Q: What does r2SCAN give for Co₂ErB₂ [I4/mmm] (remark: 4f moments left out)?
A: The net moment per formula unit is 0.00 μB.

Q: What does PBEsol give for PtCo₂Fe [C2/m] (remark: another spin order may be lower)?
A: The magnetic moment per formula unit is 6.55 μB.

Q: What does r2SCAN+rVV10 give for Sm₂Hg₂W₃O₁₆Se [P1] (remark: 4f moments left out)?
A: The net magnetic moment is 0.00 μB/formula unit.

Task: estimate the r2SCAN result for CoFeSi [Pnma].
Answer: magnetic moment 3.41 μB per formula unit

Task: estimate the revPBE result for Ni7Ru [Fm-3m] (remark: doubtful).
Answer: magnetic moment 4.17 μB per formula unit

Task: estimate the r2SCAN result for Ta₅HfC₆ [C2/m].
Answer: total spin moment 0.00 μB per formula unit

Q: What does MS-PBEl give for PtRh₅Co₂ [I4/mmm] (remark: another spin order may be lower)?
A: The total spin moment is 5.98 μB per formula unit.

Task: estimate the HSE06 result for LiCN [Pmmn].
Answer: magnetic moment per formula unit 0.00 μB